Simulation summary

compound, space group, case, theory, remark, result
ZrGa5La3O14, No. 150, -, r²SCAN shifted to the HSE06 gap, -, long-wavelength index of refraction 1.90; optical permittivity ε_opt 3.62; real part of the complex refractive index at 589 nm 1.93; double refraction at long wavelengths 0.026; refractive-index anisotropy at 589 nm 0.027; νd 44
GaNiBa2, No. 160, -, r²SCAN+rVV10, -, (ρλ)_max (worst transport axis) 70.5 ×10⁻¹⁶ Ω m²
Mn2MgTe4, No. 227, -, r²SCAN+rVV10, -, mean atomic volume 28.6 Å³ per atom
In2Ir3Hf2, No. 166, -, r2SCAN meta-GGA, -, reflectivity at 450 nm 42 %; reflectivity at 550 nm 45 %; reflectivity at 633 nm 46 %; reflectivity at 650 nm 47 %
4H-SiC, -, nitrogen-fluorine pair (N_i–F_C), HSE06 hybrid DFT, F_C–N_i(+2) can rearrange into a lower defect; F_C–N_i can rearrange into a lower defect; N_i can rearrange into a lower defect, "pair binding energy ((F_C-N_i)^{2+} formed from F_C^{2+} + N_i^{0}, energy released on pairing) 3.15 eV"
orthorhombic BiSbSe3, Pnma, interstitial Se, HSE06 hybrid DFT, -, (0/2+) CTL above the VBM 0.58 eV; (0/2+) CTL below the CBM 0.76 eV; (2-/0) CTL above the VBM 1.27 eV; (2-/0) CTL below the CBM 0.07 eV
Cd4MgS2Te3, No. 160, -, EV93, -, conduction-band effective mass 0.16 m0
Th4P3N2, No. 12, -, r2SCAN meta-GGA, -, 6d orbital population per Th atom (occupied states) 2.1; occupied Th 6d band centre relative to EF -3.54 eV; 5f orbital population per Th atom (occupied states) 0.6; occupied Th 5f band centre relative to EF -2.57 eV; 3p orbital population per P atom (occupied states) 3.8; occupied P 3p band centre relative to EF -2.68 eV
Al2Pd4YCa, No. 187, -, r2SCAN meta-GGA, -, bulk modulus 83 GPa
InZnCaSr, No. 216, -, r2SCAN meta-GGA, -, "ħω_p (intraband, unscreened) 4.98 eV; energy of the lowest plasmon mode 10.58 eV; plasmonic figure of merit −ε′/ε″ at 633 nm 0.35; solar absorptance of an opaque sample 36 %; visible transmittance T_vis at a film thickness of 10 nm 31 %; mean imaginary part of the interband dielectric function from 800 to 2500 nm 19"
Sr2IrO4, I41/acd, "Ir and Sr on each other's sites, charge: 0", r2SCAN meta-GGA, "ends as another defect, in which an exchanged atom lies far from the site that it was given", formation energy of a close antisite pair 4.75 eV
AmFr2F7, No. 15, -, r2SCAN meta-GGA, -, nearest-neighbour Am–F distance 2.13 angstrom; nearest-neighbour Fr–F distance 3.01 angstrom
MoCoNi2O6, No. 146, -, r²SCAN+U, -, E_form -1.48 eV per atom
Ca0.244Sn0.756Te, No. 225, random mixed crystal, r²SCAN+rVV10, -, alloy formation energy relative to the end members 23.7 meV per atom; mixing enthalpy interaction parameter 0.256 eV per shared site; density 5.88 g/cm^3; excess volume relative to Vegard's law 1.0 %
NiMgF4, No. 65, -, r²SCAN+U, -, m*_DOS (electrons) 25 m0; effective conduction band density of states (300 K) 3.2e+21 per cm³; splitting between the lowest CB and the next like-spin CB 0.05 eV; effective mass of holes 10 m0; valence-band density-of-states effective mass 9.9 m0; effective density of states for holes at room temperature 7.9e+20 per cm³
PtPdSr6, No. 148, -, r2SCAN meta-GGA, -, average volume of strontium atoms by Bader partitioning 35.8 Å³; average volume of palladium atoms by Bader partitioning 65.3 Å³; average volume of platinum atoms by Bader partitioning 64.9 Å³
CuK2Cs4Si2O8, No. 136, -, r2SCAN meta-GGA, -, electron effective mass me* along the c direction 15 m0
Co3RhFe2Ga2, Fmmm, -, MACE-MPA-0 (machine-learned potential), -, E_form -0.21 eV per atom
Mo2SSe2Te, C2/m, "sheet, 1 layer", HSE06+BSE, -, electron–hole binding energy of the lowest direct excitonic state 0.499 eV; lowest dipole-allowed exciton energy 1.567 eV
BaBiAs2, C2/m, -, r²SCAN+rVV10, -, "plasma energy ħω_p 1.49 eV; rms electron group velocity at EF 4.71 ×10⁵ m/s; ρλ 110 ×10⁻¹⁶ Ω m²; ħω_p,min 0.83 eV; ħω_p (max) 2.07 eV; product of resistivity and electron mean free path along the most favourable axis 59.7 ×10⁻¹⁶ Ω m²"
Ti5Pb5O14, No. 1, "chlorine-on-oxygen substitution (Cl_O), at (0.42, 0.78, 0.89), Wyckoff 1a", r²SCAN with HSE06 band edges, further charges may be stable, FWHM at room temperature of the luminescence from hole capture by a centre of charge 0 0.40 eV
Zn2RuZr3, No. 164, -, r2SCAN meta-GGA, -, "ħω_p (intraband, unscreened) 2.12 eV; unscreened plasma energy (minimum over polarisation directions) 1.83 eV; energy of the lowest plasmon mode 16.38 eV; plasmonic figure of merit −ε′/ε″ at 633 nm 0.07; solar absorptance of an opaque sample 42 %; visible transmittance T_vis at a film thickness of 10 nm 22 %"
ZnBa2P2, No. 36, -, r2SCAN meta-GGA, -, "Eg (r2SCAN, no SOC) 0.30 eV"
wurtzite ZnO, -, "gallium-on-zinc substitution (Ga_Zn), at the allowed chemical potentials that minimize its formation energy", r²SCAN with HSE06 band edges, further charges may be stable, formation energy in the +1 charge state with the Fermi level at the valence band maximum -2.51 eV
GaHg2AgS4, No. 121, fluorine-on-sulfur substitution (F_S), r²SCAN with HSE06 band edges, further charges may be stable, (-/+) CTL above the VBM 1.18 eV; (-/+) CTL below the CBM 0.01 eV
Ag2La2GeSi, No. 156, -, r2SCAN meta-GGA, -, nearest-neighbour Ag–Ge distance 2.62 angstrom; nearest-neighbour Ag–Si distance 2.62 angstrom; nearest-neighbour La–Ge distance 3.19 angstrom; nearest-neighbour La–Si distance 3.19 angstrom
VCu3Te2Se2, No. 35, -, r²SCAN+rVV10, -, theoretical band-gap energy 0.68 eV
BaSr3Au4, Im-3m, -, r2SCAN meta-GGA, -, elastic stiffness constant C11 68.3 GPa; elastic stiffness constant C12 28.4 GPa; elastic stiffness constant C44 17.1 GPa
Ga5La3O12, No. 230, (211) surface, r2SCAN meta-GGA, may be polar, surface formation energy 1.46 J/m2
CuY4C2S, No. 187, -, r2SCAN meta-GGA, -, "ħω_p (intraband, unscreened) 2.08 eV; unscreened plasma energy (minimum over polarisation directions) 1.32 eV; energy of the lowest plasmon mode 13.49 eV; solar absorptance of an opaque sample 59 %; visible transmittance T_vis at a film thickness of 10 nm 24 %; width of the energy range where the principal components of Re ε differ in sign 0.00 eV"
TaMnBa2S6, No. 225, -, r²SCAN with spin–orbit coupling, -, magnetocrystalline anisotropy constant 0.50 MJ/m³; MCA energy 0.72 meV per magnetic atom
La8Ge3Se4S, No. 166, -, r²SCAN+rVV10, -, absolute value of the nuclear quadrupole coupling constant of sulfur 1.50 MHz; frequency of the uppermost S NQR line 0.749 MHz